## η-Fe$_{6}$Mo$_{6}$C
r2SCAN+DMFT at 600 K with a fixed double counting results
relative change in resistivity for a tenfold reduction in the assumed scattering rate: 36 %
DMFT power factor in the paramagnetic state at 600 K: 0.0 μW/(cm K²)
paramagnetic DMFT electronic thermal conductivity at 600 K: 20.4 W/mK

## Ru$_{3}$Ba$_{2}$O$_{9}$ [I23, #197], double counting: following, bands: r2scan, kelvin: 600
r2SCAN+DMFT at 600 K results
relative change in resistivity for a tenfold reduction in the assumed scattering rate: 13 %
paramagnetic DMFT electronic thermal conductivity at 600 K: 3.2 W/mK

## Zn$_{3}$Mn [P6$_{3}$/mmc, #194], double counting: fixed, bands: r2scan, kelvin: 600
r2SCAN+DMFT at 600 K with a fixed double counting results
relative change in resistivity for a tenfold reduction in the assumed scattering rate: 1 %
DMFT power factor in the paramagnetic state at 600 K: 0.0 μW/(cm K²)
paramagnetic DMFT electronic thermal conductivity at 600 K: 7.7 W/mK

## Cu$_{13}$Mn$_{3}$ [Im-3m, #229], double counting: fixed, bands: r2scan, kelvin: 600
r2SCAN+DMFT at 600 K with a fixed double counting results
relative change in resistivity for a tenfold reduction in the assumed scattering rate: 13 %
DMFT power factor in the paramagnetic state at 600 K: 21.9 μW/(cm K²)
paramagnetic DMFT electronic thermal conductivity at 600 K: 19.4 W/mK